| crystal | space group | theory | remark | result |
|---|---|---|---|---|
| triclinic C₆H₁₄N₄O₄Te₂ | No. 2 | SevenNet-l3i5+D3(BJ) (machine-learned potential) | doubtful: it relaxed to a cell whose proportions differ from the given one's by over 8% | unit cell volume 347.9 Å³; number of atoms in the cell 30; volume per atom 11.60 Å³ |
| tetragonal ZrTi₂ZnIn₂ | No. 139 | DFT (PBEsol) | - | unit cell volume 436.8 Å³; number of atoms in the cell 24 |
| Hf2VN3 | P-3m1 | MACE-MPA-0 (machine-learned potential) | - | cell volume V (12 atoms) 128.7 Å³ |
| tetragonal Y₂MnO₄(AsO₄) | No. 119 | r2SCAN+U | - | volume of the unit cell (Z = 2) 314.2 Å³ |
| cubic NbRu₂Li | No. 225 | DFT (PBEsol) | - | unit cell volume (Z = 4) 220.0 Å³; volume per atom 13.75 Å³ |
| rhombohedral Cd₄ZnS₅ | No. 160 | SevenNet-l3i5+D3(BJ) (machine-learned potential) | - | unit cell volume (hexagonal axes) 720.9 Å³; number of formula units Z 3; volume per atom 24.03 Å³ |
| monoclinic TiSi₃O₈ | No. 5 | DFT-LDA | - | volume of the conventional unit cell 395.6 Å³; number of formula units Z 2 |
| A15 Nb3Ga | Pm-3n | r2SCAN meta-GGA | - | conventional cell volume 137.6 Å³; number of atoms in the cell 8 |
| orthorhombic BaMg₆AgAu₃ | No. 38 | PET-OMAD-S (machine-learned potential) | - | unit-cell volume 473.0 Å³; number of atoms in the cell 22 |
| tetragonal TaCu₂Al | No. 99 | DFT (PBEsol) | - | unit cell volume (4 atoms) 54.91 Å³ |
| monoclinic Li₂YReN₄ | No. 5 | r2SCAN meta-GGA | - | cell volume V (Z = 4) 451.8 Å³ |
| monoclinic TiV₃C₂AsP | No. 8 | PET-OMat-S (machine-learned potential) | - | volume of the unit cell (32 atoms) 380.5 Å³ |
| tetragonal WCoPt₂ | No. 123 | PET-OMat-S (machine-learned potential) | not the ground state | unit cell volume 57.61 Å³; number of formula units Z 1 |
| monoclinic Ni₂AgS₄ | No. 10 | r2SCAN meta-GGA | - | volume of the unit cell 238.8 Å³; number of atoms in the cell 14 |
| trigonal GaAlPAs | No. 156 | GFN1-xTB (tight binding) | - | cell volume (8 atoms) 179.4 Å³ |
| monoclinic SeSi₃O₈ | No. 5 | MACE-MPA-0 (machine-learned potential) | - | volume of the conventional unit cell 362.0 Å³; number of formula units Z 2 |
| orthorhombic PdCu₄In | No. 65 | vdW-DF2 | - | unit cell volume 189.5 Å³; number of atoms in the cell 12 |
| monoclinic GeSiO₄ | No. 5 | MACE-MPA-0 (machine-learned potential) | - | unit-cell volume (24 atoms) 397.0 Å³; volume per atom 16.54 Å³ |
| SrNiAuCd | R3m | DFT-LDA | - | unit cell volume (hexagonal axes, 12 atoms) 262.0 Å³; volume per atom 21.83 Å³ |
| hexagonal ScBiO₃ | No. 194 | DFT (PBEsol) | - | cell volume 150.4 Å³; number of atoms in the cell 10 |
| Hf2SnSiO8 | Cmm2 | r2SCAN meta-GGA | - | unit cell volume 266.1 Å³; number of formula units Z 2 |
| LuPtP | Amm2 | DFT (PBEsol) | - | volume of the unit cell 106.5 Å³; number of atoms in the cell 6; volume per atom 17.74 Å³ |
| orthorhombic SrZn | No. 63 | r2SCAN meta-GGA | - | unit-cell volume (8 atoms) 250.4 Å³ |
| orthorhombic Cu₂ZnSiS₂Se₂ | No. 42 | rev-vdW-DF2 | - | unit cell volume 631.0 Å³; number of formula units Z 4; volume per atom 19.72 Å³ |